Computed values

When SrNi2Sn [P63/mmc] is calculated with r2SCAN, the abs(CQ) for Ni is 12.5 MHz, the maximum nickel nuclear quadrupole resonance (NQR) frequency is 6.23 MHz, the EFG Vzz (Sn) is 21.7 ×10²¹ V/m² and the EFG asymmetry parameter η at the Sn site is 0.00.

When orthorhombic C3H2F3N [P212121] is calculated with r2SCAN+rVV10, the first-neighbor distance r(C–H) is 1.09 Å, the first-neighbor distance r(C–N) is 1.16 Å and the first-neighbor distance r(C–F) is 1.34 Å.

When trigonal Ba1 O8 Sb2 Zr1 [P-3m1] is calculated with r2SCAN+D3(BJ)-ATM, the lowest ω_opt(Γ) (< 0 if imaginary) is -63.22 1/cm, the average electronic part of the relative permittivity is 3.360, the n_avg (long-wavelength limit, mean over directions) is 1.833 and the extraordinary minus ordinary refractive index is -0.022.

We ran r2SCAN+rVV10 with HSE06 band edges on the ZnPtF6(01-12) [R-3]/LaAlO3(10-14) [R-3c] heterointerface and found that its valence band offset Ev(film) − Ev(substrate) is -1.07 eV and its conduction band offset Ec(film) − Ec(substrate) is -2.04 eV.

We ran r2SCAN on tetragonal Cu1 La2 P4 Rh3 [P-4m2] and found that its Drude plasma frequency is 4.00 eV, its rms band velocity at the Fermi level is 4.91 ×10⁵ m/s, its ρ0λ product is 16.0 ×10⁻¹⁶ Ω m², its smallest principal plasma frequency is 2.12 eV, its max. plasma freq. is 4.67 eV and its figure of merit ρλ along the optimal transport axis is 11.8 ×10⁻¹⁶ Ω m².

When LiPd2Tl [I4/mmm] is calculated with r2SCAN, the DOS at the Fermi level (SOC included) is 0.24 per eV per atom.

We ran r2SCAN+U on a randomly substituted solid solution of VCrWO6 [P42/mnm] and found that its mixing enthalpy is -0.7 meV/atom, its enthalpic interaction parameter is -0.013 eV per shared site, its spin magnetisation per atom is 0.00 μB per atom, its crystallographic density Dx is 6.71 g/cc and its excess volume relative to Vegard's law is 0.0 %.

When defect chalcopyrite CdIn2Te4 is calculated with r2SCAN+rVV10 and r2SCAN, the elastic tensor component C11 is 39.6 GPa, the elastic tensor component C12 is 21.5 GPa, the elastic tensor component C13 is 23.5 GPa, the elastic tensor component C33 is 41.6 GPa, the elastic tensor component C44 is 21.3 GPa and the elastic tensor component C66 is 20.6 GPa.

We ran r2SCAN on MgCu2Zn10 [Fmmm] and found that its computed band gap is 0.00 eV.

When a-Ge34Te26Se30S10 (at.%) is calculated with r2SCAN+rVV10 (remark: a learned potential made the glass), the electronic dielectric constant εel is 9.50 and the static dielectric constant (electronic + ionic) is 14.9.

We ran HSE06 on tetragonal Ge1 In4 La3 [I4/mcm] and found that its near-Fermi-level density of states (DOS, window half-width ≈ 0.4 eV) is 0.515 states/eV per atom.

When orthorhombic Ir1 Ru3 [Pmmn] is calculated with r2SCAN, the reflectance trough wavelength is 690 nm and the dip reflectance is 64 %.

When tetragonal Ba1 Ca1 Mg1 [I4mm] is calculated with r2SCAN, the 450 nm reflectance is 48 %, the 550 nm reflectance is 54 %, the 633 nm reflectance is 62 % and the 650 nm reflectance is 64 %.

We ran r2SCAN, against HSE06's band edges on Li on Zn's site in CdZn2S3 [Cmc21] (remark: with a trapped carrier that spread in a larger cell) and found that its donor ionization energy ΔED from the conduction band edge is 2.77 eV.

We ran r2SCAN on monoclinic Nb4 Zn1 [C2/m] and found that its EFG Vzz (Zn) is 3.41 ×10²¹ V/m², its EFG asymmetry parameter η at the Zn site is 0.59, its abs(CQ) for Zn is 10.1 MHz and its maximum zinc nuclear quadrupole resonance (NQR) frequency is 2.85 MHz.

When Y2Rh5CuB2 [P4/mbm] is calculated with r2SCAN, the Drude plasma frequency is 4.00 eV, the rms band velocity at the Fermi level is 4.39 ×10⁵ m/s, the ρ0λ product is 14.1 ×10⁻¹⁶ Ω m², the smallest principal plasma frequency is 2.91 eV, the max. plasma freq. is 5.56 eV and the figure of merit ρλ along the optimal transport axis is 7.06 ×10⁻¹⁶ Ω m².

When LiZrRhGe [F-43m] is calculated with WC+SOC, the computed min. direct gap is 1.831 eV.

When orthorhombic Fe1 Ge1 Ta1 [Pnma] is calculated with r2SCAN, the Ta RMS displacement per axis at 298 K is 0.064 Å, the Fe RMS displacement per axis at 298 K is 0.072 Å and the Ge RMS displacement per axis at 298 K is 0.066 Å.

When Cs3SbCl2F6 [C2/m] is calculated with r2SCAN, the electron effective mass me* along the b direction is 1.1 m₀, the conduction-band effective mass at 2° from the c axis is 1.2 m₀ and the conduction-band effective mass 2° off the bc-plane normal is 1.6 m₀.

We ran r2SCAN on monoclinic Ge1 In2 Sr1 [P21/m] and found that its volume per atom is 28.2 Å3/atom.

When a-In2O3–Ga2O3–Al2O3 (59 mol% In2O3, 24 mol% Ga2O3, 17 mol% Al2O3) is calculated with r2SCAN with HSE06's shift (remark: a learned potential made the glass), the refractive index (633 nm) is 1.991.

We ran r2SCAN+rVV10 on a-HfO2–Y2O3–La2O3–Al2O3 (64.9 mol% HfO2, 16.9 mol% Y2O3, 12.2 mol% La2O3, 6.1 mol% Al2O3) (remark: a learned potential made the glass) and found that its mass density ρm is 7.39 g/cc.

We ran r2SCAN on orthorhombic Al1 O4 Sc1 Zn1 [Imma] and found that its elastic tensor component C44 is 117 GPa, its elastic tensor component C55 is 117 GPa and its elastic tensor component C66 is 61.9 GPa.

We ran r2SCAN+rVV10 on triclinic Cl8 Li2 Pb1 Ti1 [P-1] and found that its convex hull distance ΔE_hull is 56 meV/atom, its crystal binding energy relative to isolated atoms is 3.62 eV atom⁻¹, its crystallographic density Dx is 3.16 g/cc and its spin-orbit-corrected formation energy per atom is -1.783 eV atom⁻¹.